DFT results

GeH$_2$At$_2$ [C2/m]; r²SCAN+rVV10; average atomic basin volume of germanium from Bader analysis: 20.6 Å³; average atomic basin volume of hydrogen from Bader analysis: 9.8 Å³; average atomic basin volume of astatine from Bader analysis: 48.3 Å³
ordered Cs$_2$Ga$_{2.5}$Al$_{0.5}$ [C2]; DFT (r2SCAN); average atomic basin volume of cesium from Bader analysis: 46.8 Å³; average atomic basin volume of gallium from Bader analysis: 40.5 Å³; average atomic basin volume of aluminum from Bader analysis: 17.2 Å³
C$_9$H$_{10}$N$_2$O$_4$ [P$\bar{1}$]; r²SCAN+rVV10; average atomic basin volume of carbon from Bader analysis: 8.9 Å³; average atomic basin volume of hydrogen from Bader analysis: 5.0 Å³; average atomic basin volume of oxygen from Bader analysis: 16.2 Å³; average atomic basin volume of nitrogen from Bader analysis: 10.0 Å³
InSb$_3$Te$_6$ [P2$_1$/m]; r²SCAN+rVV10; average atomic basin volume of indium from Bader analysis: 22.1 Å³; average atomic basin volume of antimony from Bader analysis: 26.8 Å³; average atomic basin volume of tellurium from Bader analysis: 39.8 Å³